Calculations on a neutral Ca vacancy in Ca2La3Sn3 (space group P63/mcm) (32-atom cell) with HISS yield a density of states within about 0.4 eV of the Fermi level of 0.324 states/eV per atom.
With r2SCAN + SOC, we obtain for electrons in Ca2MgO3 (space group Immm) a highest power factor over relaxation time (300 K) of 9.4 ×10¹⁰ W/(m K² s), a highest power factor over relaxation time (600 K) of 32 ×10¹⁰ W/(m K² s) and a highest power factor over relaxation time (900 K) of 60 ×10¹⁰ W/(m K² s).
With DFT-r2SCAN, we obtain for Ta2Pd3Se8(010) (space group No. 55) a surface energy of 0.21 J/m².
With WC, we obtain for Cs3Li3Bi2 (space group No. 166) a lowest optical phonon at the zone centre (negative if imaginary) of 33.34 cm⁻¹.
Calculations on ZrCr5P3 (space group P21/m) with DFT-r2SCAN yield a plasma frequency of 1.47 eV, a rms Fermi velocity of 1.59 ×10⁵ m/s, a resistivity times mean free path of 40.2 ×10⁻¹⁶ Ω m², a lowest plasma frequency of 0.81 eV, a highest plasma frequency of 1.81 eV and a resistivity times mean free path along best axis of 27.0 ×10⁻¹⁶ Ω m².
With DFT-PBEsol, we obtain for SrMgCdP2 (space group No. 11) a formation energy of -0.81 eV per atom.
Calculations on BaAgGa (space group No. 129) with DFT-HSE06 yield an elastic constant C33 of 15.14 GPa, an elastic constant C44 of 12.02 GPa, a Poisson's ratio (Hill average) of 0.290, a longitudinal speed of sound in a polycrystal of 2.301 km/s, a transverse speed of sound in a polycrystal of 1.252 km/s and an elastic Debye temperature of 134.2 K.
Calculations on the N_Te defect in Ag2SnTe2S (space group No. 36) with DFT-HSE06 yield a transition level above valence band (0/-1) of 0.15 eV and a transition level below conduction band (0/-1) of 0.44 eV.
With DFT-r2SCAN, we obtain for BaSr2MgSi2O8 (space group P-3m1) (at 300 K) a median free path (heat carriers) of 4.4 nm, a median speed (heat carriers) of 2.7 km/s and a median lifetime (heat carriers) of 2.1 ps.
With r2SCAN+U and HSE06, we obtain for SrV3O8 (space group No. 12) an electronic permittivity of 4.12, a refractive index of 2.03, a birefringence of 0.194, a reflectance below the gap of 0.115, an electronic polarisability of 20.6 Å³ per formula unit and a highest polar longitudinal frequency of 1003 cm-1.
With DFT-HSE06, we obtain for Hf2NbCN2 (space group No. 44) (remark: doubtful: it includes the strain energy of another functional's geometry) a formation energy of -1.39 eV per atom.
With DFT-r2SCAN, we obtain for ZrFeZn4 (space group No. 216) a field gradient Vzz (Zr) of -0.47 ×10²¹ V/m², a field gradient's asymmetry (Zr) of 0.00, a quadrupole coupling size (Zr) of 2.02 MHz, a highest NQR line (Zr) of 0.606 MHz, a field gradient Vzz (Fe) of -0.18 ×10²¹ V/m² and a field gradient's asymmetry (Fe) of 0.00.
Calculations on MgRh2P (space group Pnma) with DFT-r2SCAN yield a mean Bader basin volume (Mg) of 5.3 Å³, a mean Bader basin volume (Rh) of 18.6 Å³ and a mean Bader basin volume (P) of 14.6 Å³.
Calculations on Ba8PdAu2 (space group No. 12) with DFT-r2SCAN yield a field gradient Vzz (Pd) of -8.58 ×10²¹ V/m², a field gradient's asymmetry (Pd) of 0.59, a quadrupole coupling size (Pd) of 137 MHz and a highest NQR line (Pd) of 38.8 MHz.
With DFT-r2SCAN, we obtain for Ba5Ru4O15 (space group R-3m) a formation energy of -2.07 eV per atom.
With DFT-PBEsol, we obtain for Sc3SiC (space group Pm-3m) a bulk modulus of 116 GPa.